{"formula": "orthorhombic Ag₂Al₆Cu", "sg": "Immm", "xc": "DFT-r2SCAN", "unit cell volume (18 atoms) [Å³]": 315.2}
{"formula": "α-osmium tetraphosphide", "xc": "DFT-r2SCAN", "unit cell volume [Å³]": 155.2, "number of formula units Z": 2}
{"formula": "trigonal BPt₉", "sg": "P3̄1m", "xc": "DFT-PBE", "unit cell volume [Å³]": 149.8, "number of formula units Z": 1, "volume per atom [Å³]": 14.98}
{"formula": "rhombohedral Pb₂Se₃", "sg": "R3̄m", "xc": "r²SCAN+rVV10", "unit cell volume (hexagonal axes) [Å³]": 410.9, "number of atoms in the cell": 15}